{"compound": "orthorhombic Mg6Au5Sn", "space_group": "#71", "method": "r²SCAN", "energy above hull [meV/atom]": 46, "cohesive energy [eV/atom]": 3.06, "states at Fermi level [per eV per atom]": 0.26, "unenhanced Sommerfeld coefficient [mJ/(mol K²)]": 7.3, "density [g/cm³]": 9.44, "formation energy with spin-orbit coupling [eV/atom]": -0.513}
{"compound": "La6FePd2", "space_group": "P21/c", "method": "r²SCAN", "energy above hull [meV/atom]": 110, "cohesive energy [eV/atom]": 4.34, "states at Fermi level [per eV per atom]": 0.98, "unenhanced Sommerfeld coefficient [mJ/(mol K²)]": 20.70, "density [g/cm³]": 6.67}
{"compound": "monoclinic SnTa2Te4", "space_group": "#14", "method": "r2SCAN+rVV10", "energy above hull [meV/atom]": 0.0, "cohesive energy [eV/atom]": 4.69, "states at Fermi level [per eV per atom]": 0.03, "unenhanced Sommerfeld coefficient [mJ/(mol K²)]": 0.49, "density [g/cm³]": 8.40, "formation energy with spin-orbit coupling [eV/atom]": -0.373}
{"compound": "tetragonal Hf2RuZn", "space_group": "#123", "method": "r²SCAN", "energy above hull [meV/atom]": 64, "cohesive energy [eV/atom]": 5.61, "states at Fermi level [per eV per atom]": 0.28, "unenhanced Sommerfeld coefficient [mJ/(mol K²)]": 2.64, "density [g/cm³]": 12.53, "formation energy with spin-orbit coupling [eV/atom]": -0.497}
{"compound": "tetragonal MoPd12Sn3", "space_group": "#123", "method": "r²SCAN", "energy above hull [meV/atom]": 30, "cohesive energy [eV/atom]": 4.40, "states at Fermi level [per eV per atom]": 0.33, "unenhanced Sommerfeld coefficient [mJ/(mol K²)]": 12.3, "density [g/cm³]": 11.39, "formation energy with spin-orbit coupling [eV/atom]": -0.362}
{"compound": "Cu5Ga3", "space_group": "Cmcm", "method": "r²SCAN", "energy above hull [meV/atom]": 53, "cohesive energy [eV/atom]": 3.56, "states at Fermi level [per eV per atom]": 0.18, "unenhanced Sommerfeld coefficient [mJ/(mol K²)]": 3.52, "density [g/cm³]": 8.62}
{"compound": "tetragonal Ca5Zn4Ge", "space_group": "#123", "method": "r²SCAN", "energy above hull [meV/atom]": 109, "cohesive energy [eV/atom]": 2.32, "states at Fermi level [per eV per atom]": 0.59, "unenhanced Sommerfeld coefficient [mJ/(mol K²)]": 13.9, "density [g/cm³]": 3.67}
{"compound": "Zr5PtGa2", "space_group": "I4/mcm", "method": "r²SCAN", "energy above hull [meV/atom]": 65, "cohesive energy [eV/atom]": 5.61, "states at Fermi level [per eV per atom]": 0.94, "unenhanced Sommerfeld coefficient [mJ/(mol K²)]": 17.68, "density [g/cm³]": 8.17, "formation energy with spin-orbit coupling [eV/atom]": -0.638}
{"compound": "tetragonal Sc2Zr2SbAs", "space_group": "#107", "method": "r²SCAN", "energy above hull [meV/atom]": 61, "cohesive energy [eV/atom]": 5.07, "states at Fermi level [per eV per atom]": 0.98, "unenhanced Sommerfeld coefficient [mJ/(mol K²)]": 13.80, "density [g/cm³]": 6.05, "formation energy with spin-orbit coupling [eV/atom]": -0.927}
{"compound": "tetragonal La2Pt4AgSb3", "space_group": "#115", "method": "r²SCAN", "energy above hull [meV/atom]": 33, "cohesive energy [eV/atom]": 5.02, "states at Fermi level [per eV per atom]": 0.38, "unenhanced Sommerfeld coefficient [mJ/(mol K²)]": 8.9, "density [g/cm³]": 11.35, "formation energy with spin-orbit coupling [eV/atom]": -0.885}
{"compound": "tetragonal Sc2ZrZn5", "space_group": "#139", "method": "r²SCAN", "energy above hull [meV/atom]": 76, "cohesive energy [eV/atom]": 2.96, "states at Fermi level [per eV per atom]": 0.51, "unenhanced Sommerfeld coefficient [mJ/(mol K²)]": 9.52, "density [g/cm³]": 6.17}
{"compound": "tetragonal MgPd2Pt", "space_group": "#123", "method": "r²SCAN", "energy above hull [meV/atom]": 4, "cohesive energy [eV/atom]": 4.42, "states at Fermi level [per eV per atom]": 1.00, "unenhanced Sommerfeld coefficient [mJ/(mol K²)]": 9.48, "density [g/cm³]": 11.82, "formation energy with spin-orbit coupling [eV/atom]": -0.508}
{"compound": "tetragonal ScTiRh2", "space_group": "#123", "method": "r²SCAN", "energy above hull [meV/atom]": 18, "cohesive energy [eV/atom]": 5.82, "states at Fermi level [per eV per atom]": 0.69, "unenhanced Sommerfeld coefficient [mJ/(mol K²)]": 6.52, "density [g/cm³]": 7.89}
{"compound": "hexagonal Hf3GeN2", "space_group": "#194", "method": "r²SCAN", "energy above hull [meV/atom]": 97, "cohesive energy [eV/atom]": 6.84, "states at Fermi level [per eV per atom]": 0.28, "unenhanced Sommerfeld coefficient [mJ/(mol K²)]": 3.90, "density [g/cm³]": 12.66, "formation energy with spin-orbit coupling [eV/atom]": -1.409}
{"compound": "monoclinic ordered Ba0.5Sr0.5Bi2", "space_group": "#6", "method": "r2SCAN+rVV10", "energy above hull [meV/atom]": 3, "cohesive energy [eV/atom]": 3.16, "states at Fermi level [per eV per atom]": 0.17, "unenhanced Sommerfeld coefficient [mJ/(mol K²)]": 1.23, "density [g/cm³]": 8.23, "formation energy with spin-orbit coupling [eV/atom]": -0.769}
{"compound": "monoclinic Ag3FeCl2F6", "space_group": "#12", "method": "r2SCAN+U", "energy above hull [meV/atom]": 57, "states at Fermi level [per eV per atom]": 0.20, "unenhanced Sommerfeld coefficient [mJ/(mol K²)]": 5.6, "density [g/cm³]": 4.85}
{"compound": "cubic MnCoNiSi", "space_group": "#216", "method": "r²SCAN", "energy above hull [meV/atom]": 43, "cohesive energy [eV/atom]": 4.78, "states at Fermi level [per eV per atom]": 0.34, "unenhanced Sommerfeld coefficient [mJ/(mol K²)]": 3.20, "density [g/cm³]": 7.30}
{"compound": "BaSrRh2Ge2", "space_group": "P4mm", "method": "r2SCAN+rVV10", "energy above hull [meV/atom]": 2, "cohesive energy [eV/atom]": 4.74, "states at Fermi level [per eV per atom]": 0.51, "unenhanced Sommerfeld coefficient [mJ/(mol K²)]": 7.20, "density [g/cm³]": 6.00}
{"compound": "tetragonal ScNiBN", "space_group": "#129", "method": "r²SCAN", "energy above hull [meV/atom]": 23, "cohesive energy [eV/atom]": 6.14, "states at Fermi level [per eV per atom]": 0.36, "unenhanced Sommerfeld coefficient [mJ/(mol K²)]": 3.40, "density [g/cm³]": 5.32}
{"compound": "LiYbSe2", "space_group": "P63/mmc", "method": "r²SCAN", "energy above hull [meV/atom]": 82, "cohesive energy [eV/atom]": 3.86, "states at Fermi level [per eV per atom]": 0.56, "unenhanced Sommerfeld coefficient [mJ/(mol K²)]": 5.32, "density [g/cm³]": 6.00, "formation energy with spin-orbit coupling [eV/atom]": -1.717}
{"compound": "hexagonal Ba2SrZn6", "space_group": "#191", "method": "r²SCAN", "energy above hull [meV/atom]": 23, "cohesive energy [eV/atom]": 1.84, "states at Fermi level [per eV per atom]": 0.69, "unenhanced Sommerfeld coefficient [mJ/(mol K²)]": 14.76, "density [g/cm³]": 5.11}
{"compound": "KCuSe3", "space_group": "C2/c", "method": "r2SCAN+rVV10", "energy above hull [meV/atom]": 46, "cohesive energy [eV/atom]": 3.16, "states at Fermi level [per eV per atom]": 0.20, "unenhanced Sommerfeld coefficient [mJ/(mol K²)]": 2.40, "density [g/cm³]": 4.69}
{"compound": "tetragonal MgPd14Sb", "space_group": "#123", "method": "r²SCAN", "energy above hull [meV/atom]": 13, "cohesive energy [eV/atom]": 4.09, "states at Fermi level [per eV per atom]": 1.04, "unenhanced Sommerfeld coefficient [mJ/(mol K²)]": 39.4, "density [g/cm³]": 11.13, "formation energy with spin-orbit coupling [eV/atom]": -0.237}
{"compound": "trigonal Mg2RhAl6", "space_group": "#164", "method": "r²SCAN", "energy above hull [meV/atom]": 80, "cohesive energy [eV/atom]": 3.62, "states at Fermi level [per eV per atom]": 0.32, "unenhanced Sommerfeld coefficient [mJ/(mol K²)]": 6.75, "density [g/cm³]": 3.31}